crystal; space group; case; measured; functional; remark; result
copper(II) aluminate; Fd-3m; -; a = 8.086 Å (cubic spinel, 298 K), density = 4.6 g/cm³ (spinel, X-ray density); r2SCAN meta-GGA; -; "a-axis length 8.071 Å; theoretical density 4.585 g/cm^3; mean nearest-neighbor separation 1.914 Å; smallest first-neighbour distance of oxygen 1.908 Å; longest O–neighbour distance in the first coordination sphere 1.951 Å"
NiRhVTa5; P1; -; -; DFT-LDA; -; density of states within about 0.4 eV of the Fermi energy 0.892 states/eV per atom
In4Sc5; P63/mcm; -; -; r2SCAN meta-GGA; -; "Sc-3d N(EF) per eV per Sc atom 0.94; In-5s N(EF) per eV per In atom 0.019; In-5p N(EF) per eV per In atom 0.24"
Dy2S2ICl; Pmm2; -; -; r2SCAN+rVV10 shifted to the HSE06 gap; -; "long-wavelength refractive index 2.15; high-frequency dielectric constant 4.64; refractive index at a wavelength of 589 nm 2.25; birefringence in the long-wavelength limit 0.085; optical anisotropy Δn (589 nm) 0.114; reciprocal dispersive power 16"
Ni9V2Sc; P4/mmm; -; -; r2SCAN + spin-orbit coupling; -; "orbital magnetic moment of vanadium with spins along c -0.010 Bohr magnetons; μ_orb of V (spins ∥ a) -0.007 Bohr magnetons"
ZnMgSe2; Cm; Zn antisite on the Se site, Wyckoff site 2a, x = 0.93, y = 0, z = 0.32; -; r2SCAN+rVV10 with HSE06 band edges; further charges may be stable; "unpaired electron number in the q = +2 state 0.00; unpaired electron number in the q = +1 state 1; unpaired electron number in the q = 0 state 0.00; unpaired electron number in the q = -1 state 1"
CaY2Au2CuIn3; Cm; Li substituting for Au, 1 in 6; -; SevenNet-l3i5 (machine-learned potential); -; substitutional energy 1.31 eV
CuScS2O8; C2/m; -; -; TASK; doubtful; me* 2.68 m₀
barium chromate(VI); P21/c; -; BaCrO4 (hashemite, Pnma): refractive index = 1.96 (at 589 nm, orthorhombic); r2SCAN meta-GGA; -; "high-frequency dielectric constant 3.33; ε0 − ε∞ 5.57; RI 1.82; n_max − n_min 0.081; R (below Eg) 0.085; electronic part of the polarisability (αel) 10.1 Å³ per formula unit"
InNa2K3Br6; C2/m; -; -; r2SCAN+rVV10; -; enthalpy of formation -1.68 eV per atom
a-TiO (atomic ratio Ti:O = 33.3:66.7); -; Ag interstitial defect; -; HSE06 hybrid DFT; "this method failed its lab check; a learned potential made the glass"; standard deviation over sites of the +2/+1 transition level above the valence band edge 0.18 eV
Fe3ZrScGe; P63mc; -; -; r2SCAN meta-GGA; -; total magnetic moment per atom 0.00 μB per atom
GaInZnTe2Se2; C2; -; -; r2SCAN + spin-orbit coupling; -; "σ/τ (undoped, best-conducting axis, 600 K) 3.9e-05 ×10¹⁸ per Ω m s; σ/τ (undoped, best-conducting axis, 900 K) 0.0040 ×10¹⁸ per Ω m s; undoped electrical conductivity over relaxation time along the second principal axis at 600 K 1.9e-05 ×10¹⁸ per Ω m s; undoped electrical conductivity over relaxation time along the second principal axis at 900 K 0.0020 ×10¹⁸ per Ω m s; undoped electrical conductivity normalised by relaxation time τ (third principal axis, 600 K) 1.7e-05 ×10¹⁸ per Ω m s; undoped electrical conductivity normalised by relaxation time τ (third principal axis, 900 K) 0.0019 ×10¹⁸ per Ω m s"
Zn2PdLaCa; Imm2; (100) plane strained biaxially by +2.4%; -; HSEsol; -; lowest optical phonon frequency at Γ (imaginary shown as negative) 72.65 cm-1
Y2GeNbN5; Cmc21; -; -; r2SCAN + spin-orbit coupling; The undoped crystal's own electrons and holes change the coefficient by 10 μV/K or more up to 10¹⁸ per cm³ at 600 K and up to 10¹⁹ at 900 K, and the second set's often at heavier doping and lower temperature too. Those values, of which some even have their sign reversed, hang on the gap, and on giving electrons and holes the same relaxation time. r2SCAN usually makes a gap too narrow. HSE06 gives these bands a gap of 1.09 eV; "undoped electrical conductivity over relaxation time along the a axis at 300 K 2.7e-05 ×10¹⁸ per Ω m s; undoped electrical conductivity over relaxation time along the a axis at 600 K 0.024 ×10¹⁸ per Ω m s; undoped electrical conductivity over relaxation time along the a axis at 900 K 0.32 ×10¹⁸ per Ω m s; conductivity-to-relaxation-time ratio (undoped, b direction, 300 K) 5.9e-06 ×10¹⁸ per Ω m s; conductivity-to-relaxation-time ratio (undoped, b direction, 600 K) 0.0057 ×10¹⁸ per Ω m s; conductivity-to-relaxation-time ratio (undoped, b direction, 900 K) 0.073 ×10¹⁸ per Ω m s"
magnesium telluride; R3m; electrons; -; HSE06 + spin-orbit coupling; -; "thermoelectric power at 300 K and a carrier density of 1e+18 cm⁻³ -278 uV/K; thermoelectric power at 300 K and a carrier density of 1e+19 cm⁻³ -109 uV/K"
NiEu2RaO5; Immm; -; -; r2SCAN+U; One compound that might be among its lowest competing phases, Ra3Eu4O9 (structure by analogy, space group R3, with 16 atoms in its primitive cell), went uncalculated, so the energy above the hull may be too low; energy above the convex hull 0.0 meV atom⁻¹
PdNbTe5; Pnma; -; -; r2SCAN+rVV10; -; B0 36 GPa
Sr3Hf2TiO9; P-3m1; holes; -; r2SCAN + spin-orbit coupling; -; "thermoelectric power at 300 K and a carrier density of 1e+18 cm⁻³ 726 uV/K; thermoelectric power at 300 K and a carrier density of 1e+19 cm⁻³ 528 uV/K; thermoelectric power at 300 K and a carrier density of 1e+20 cm⁻³ 332 uV/K; thermoelectric power at 300 K and a carrier density of 1e+21 cm⁻³ 153 uV/K"
Cs2MnSiS4; Fddd; -; -; r2SCAN+rVV10; -; average manganese spin moment with its induced spin polarisation included 5 Bohr magnetons
Ba6Sb2PSe; P21/c; 121Sb Mössbauer spectrum; -; r2SCAN+rVV10; -; "Sb isomer shift δ (vs. InSb) 0.92 mm/s; Sb Mössbauer quadrupole coupling constant e²qQ 2.52 mm/s; electric field gradient Vzz at Sb -5.76 ×10²¹ V/m²; Sb quadrupolar asymmetry parameter ηQ 0.82"
In5Zn2Mg4; P2/m; -; -; r2SCAN meta-GGA; -; enthalpy of formation -0.09 eV per atom
Zn2Pd3Mg; P4/mmm; -; -; r2SCAN meta-GGA; -; "occupation n_4d per Pd atom 9.6; band center ε_4d − EF of occupied Pd states -3.34 eV; occupation n_3d per Zn atom 10; band center ε_3d − EF of occupied Zn states -7.50 eV"
ZnMg2Se2S; Cmc21; -; -; r2SCAN meta-GGA; -; "mean onsite force constant of the magnesium atoms 100 N/m; mean onsite force constant of the zinc atoms 100 N/m; mean onsite force constant of the selenium atoms 118 N/m; mean onsite force constant of the sulfur atoms 135 N/m"